Calculated properties

Within r2SCAN, Ba6Si (space group P2_1/c) is found to have a maximum local moment m_max of 0.11 μB, a saturation magnetization of 0.01 T and a magnitude of the spin polarization at the Fermi level of 48 %.